Calculated properties

At the r²SCAN level, bismuth sesquioxide (P6₃mc) (remark: has imaginary modes) shows a phonon ω_min (imaginary modes negative) of -79 cm^-1, a largest phonon frequency in the Brillouin zone of 612 cm^-1 and a highest LO phonon frequency at Γ of 612 cm^-1.
According to GGA-PBEsol, sodium triborate (P2₁/c) has a ΔEf of -2.44 eV/atom. Experiment gives NaB3O5 (P21/c) a formation enthalpy of -2299.1 kJ/mol (monoclinic, 298 K).